Simulation summary

At the r2SCAN meta-GGA level, a thin (001)-oriented layer of La2SnO (roughly 9 angstroms thick, using the ordered phase's crystallographic axes, outermost lanthanum atoms replaced by lutetium) shows a near-Fermi-level density of states (DOS, window half-width ≈ 0.2 eV) of 0.234 states/eV per atom.